Calculations on CoPSe [Pca2$_{1}$] with r²SCAN+rVV10 yield a cell volume of 172.7 Å³ and a number of atoms in the cell of 12.
Calculations on palladium selenide (PdSe) [F$\bar{4}$3m] with PET-OMAD-S (machine-learned potential) yield a cell volume (8 atoms) of 175.1 Å³.
With r²SCANh, we obtain for Hf$_{2}$(CN$_{2}$)F$_{6}$ [I222] a cell volume (22 atoms) of 247.7 Å³.
Calculations on strontium calcium zirconium oxide (Sr$_{2}$CaZr$_{3}$O$_{9}$) [Cmmm] with DFT (LDA) yield a cell volume (Z = 2) of 410.7 Å³.
Calculations on InGa$_{4}$As$_{4}$Sb [Imm2] with DFT-HSE06 yield a cell volume of 503.4 Å³, a number of formula units Z of 2 and a volume per atom of 25.17 Å³.
With DFT-HSE06, we obtain for barium strontium tantalum oxide (BaSrTa$_{2}$O$_{7}$) [Immm] a cell volume of 634.0 Å³ and a number of atoms in the cell of 44.
Calculations on YIrPdIn intermetallic [F$\bar{4}$3m] with DFT-r2SCAN yield a cell volume of 299.4 Å³ and a number of atoms in the cell of 16.
With DFT-PBE, we obtain for AlIn3N4 [Cm] a cell volume of 233.8 Å³, a number of formula units Z of 2 and a volume per atom of 14.61 Å³.
Calculations on AgTlGeF$_{6}$ [P312] with DFT-PBEsol yield a cell volume of 161.4 Å³ and a number of atoms in the cell of 9.
Calculations on GeTi$_{3}$O$_{8}$ [C2] with rigid-ion Morse (force field) yield a cell volume of 543.2 Å³ and a number of formula units Z of 2.
With DFT-PBE, we obtain for yttrium nickel boride (Y$_{3}$Ni$_{7}$B$_{2}$) [P6$_{3}$/mmc] a cell volume (Z = 2) of 319.4 Å³ and a volume per atom of 13.31 Å³.
With r²SCAN0, we obtain for potassium hafnium fluoride (K$_{2}$HfF$_{6}$) [P$\bar{3}$m1] a cell volume (9 atoms) of 139.8 Å³.
With r²SCAN+SOC, we obtain for HfAg5 [P-62m] a cell volume (Z = 1) of 106.4 Å³.
With DFT-HSE06, we obtain for palladium gold indium antimonide (PdAu$_{2}$InSb) [P3m1] a cell volume (5 atoms) of 103.9 Å³.
Calculations on magnesium lead tin selenide (MgPb$_{2}$Sn$_{2}$Se$_{5}$) [Imm2] with DFT-PBEsol yield a cell volume (20 atoms) of 523.0 Å³.
Calculations on V6N [P-31m] with MACE-MPA-0 (machine-learned potential) yield a cell volume of 87.79 Å³ and a number of atoms in the cell of 7.
Calculations on P$_{2}$SSe$_{2}$ [C2/m] with HSE06+D3(BJ) yield a cell volume of 402.8 Å³ and a number of atoms in the cell of 20.
Calculations on potassium lanthanum silicide (KLaSi) [P$\bar{1}$] with DFT-r2SCAN yield a cell volume of 1985 Å³ and a number of formula units Z of 16.
Calculations on V$_{3}$C$_{8}$O$_{6}$ [P$\bar{3}$1m] with DFT-r2SCAN yield a cell volume (17 atoms) of 175.8 Å³.
Calculations on Ca2NH [P-3m1] with SCAN+rVV10 yield a cell volume (4 atoms) of 64.02 Å³.
With DFT-r2SCAN, we obtain for magnesium telluride (MgTe$_{3}$) [P$\bar{4}$2$_{1}$m] a cell volume of 288.6 Å³ and a number of formula units Z of 2.
Calculations on indium scandium aluminum nitride (InSc$_{2}$Al$_{4}$N$_{7}$) [R3m] with DFT-PBEsol yield a cell volume (hexagonal axes) of 513.1 Å³, a number of formula units Z of 3 and a volume per atom of 12.22 Å³.
With DFT-r2SCAN, we obtain for B2 CoFe a cell volume of 22.89 Å³ and a number of atoms in the cell of 2.
Calculations on B2 TiZn [Pm-3m] with r²SCAN+rVV10 yield a cell volume (2 atoms) of 30.12 Å³ and a volume per atom of 15.06 Å³.